Simulation summary

compound & space group & case & method & HER driving force of conduction-band electrons at pH 7 from HSE06 [eV] & HSE06 driving force for water oxidation at pH 7 [eV] & limiting overpotential available for splitting neutral water on the most stable crystal face at the HSE06 level [eV] \\
\hline
BaCdOTe & P6₃mc, no. 186 & (10-10) facet & band alignment (HSE06, as a correction to r2SCAN+rVV10) & 1.73 & -0.30 & -0.30 \\